At the r2SCAN + SOC level, CdBiCl (Cm) shows a VB spin splitting of 48 meV, a linear spin-splitting coefficient for holes of 0.88 eV Å and a conduction-band spin splitting of 360 meV.
At the r2SCAN + SOC level, SrTiO3 (R-3c) shows a VB spin splitting of 0.00 meV, a linear spin-splitting coefficient for holes of 0.00 eV Å, a conduction-band spin splitting of 0.00 meV and a conduction band spin splitting parameter αc of 0.00 eV Å.
At the r2SCAN + SOC level, InBeCl₃ (C2/m) shows a VB spin splitting of 0.00 meV, a linear spin-splitting coefficient for holes of 0.00 eV Å, a conduction-band spin splitting of 0.00 meV and a conduction band spin splitting parameter αc of 0.00 eV Å.
According to r2SCAN + SOC, Ba2IrH5 (I4mm) has a VB spin splitting of 43 meV and a conduction-band spin splitting of 0.00 meV.
According to r2SCAN + SOC, SrGeP2 (C2/c) has a VB spin splitting of 0.00 meV, a linear spin-splitting coefficient for holes of 0.00 eV Å, a conduction-band spin splitting of 0.00 meV and a conduction band spin splitting parameter αc of 0.00 eV Å.
According to r2SCAN + SOC, Cu₃K₃P₂ (R3̄m) has a VB spin splitting of 0.00 meV, a linear spin-splitting coefficient for holes of 0.00 eV Å, a conduction-band spin splitting of 0.00 meV and a conduction band spin splitting parameter αc of 0.00 eV Å.
At the r2SCAN + SOC level, Rb2ZrMo3O12 (C2/c) shows a VB spin splitting of 0.00 meV, a linear spin-splitting coefficient for holes of 0.00 eV Å, a conduction-band spin splitting of 0.00 meV and a conduction band spin splitting parameter αc of 0.00 eV Å.
At the r2SCAN + SOC level, SiAs₄Se₈ (F4̄3m) shows a VB spin splitting of 2 meV, a linear spin-splitting coefficient for holes of 0.09 eV Å, a conduction-band spin splitting of 0.00 meV and a conduction band spin splitting parameter αc of 0.05 eV Å.
At the r2SCAN + SOC level, AuRbI₆ (P1̄) shows a VB spin splitting of 0.00 meV, a linear spin-splitting coefficient for holes of 0.00 eV Å, a conduction-band spin splitting of 0.00 meV and a conduction band spin splitting parameter αc of 0.00 eV Å.
According to r2SCAN + SOC, C18H15NO2 (P-1) has a VB spin splitting of 0.00 meV, a linear spin-splitting coefficient for holes of 0.00 eV Å, a conduction-band spin splitting of 0.00 meV and a conduction band spin splitting parameter αc of 0.00 eV Å.
According to r2SCAN + SOC, ordered TlI₀.₂₅Cl₀.₇₅ (Cmmm) has a VB spin splitting of 0.00 meV, a linear spin-splitting coefficient for holes of 0.00 eV Å, a conduction-band spin splitting of 0.00 meV and a conduction band spin splitting parameter αc of 0.00 eV Å.
At the r2SCAN + SOC level, HfMgK₂S₄ (P2/m) shows a VB spin splitting of 0.00 meV, a linear spin-splitting coefficient for holes of 0.00 eV Å, a conduction-band spin splitting of 0.00 meV and a conduction band spin splitting parameter αc of 0.00 eV Å.